triclinic NiAlMo2O8 (P1) was studied in r2SCAN+U, where its largest local moment equals 1.65 Bohr magnetons, its magnetization equals 0.00 T and its E(lowest non-FM order) − E(FM) equals -32 meV per magnetic atom.
Within r2SCAN, orthorhombic VFeCoRu (Pmmm) is found to have a total magnetic moment per atom of 1.39 μB per atom.